Simulation summary

Q: What does r2SCAN+rVV10 give for tetragonal GdAg2 [I4/mmm, No. 139]?
A: The cell volume is 128.0 Å³ and the number of formula units Z is 2.

Task: estimate the rVV10 result for monoclinic SiSe2 [P21/c, No. 14].
Answer: cell volume (12 atoms) 323.7 Å³ and volume per atom 26.97 Å³

Q: What does r2SCAN meta-GGA give for Tl2MgO4 [Fd-3m]?
A: The cell volume is 785.1 Å³ and the number of atoms in the cell is 56.

Task: estimate the LAK result for cubic Al4As3Bi [P-43m, No. 215].
Answer: cell volume (Z = 1) 207.1 Å³